Calculated properties

| crystal | space group | method | energy of mixing from Ge3As2P and Ge3As2Sb in the C2/m structure [meV/atom] |
|---|---|---|---|
| Ge6As4SbP | Cm, #8 | rev-vdW-DF2 | 6.305 |